## Pt₃Au [Pm-3m]
MACE-MPA-0 (machine-learned potential) results
unit cell volume: 64.48 Å³
number of formula units Z: 1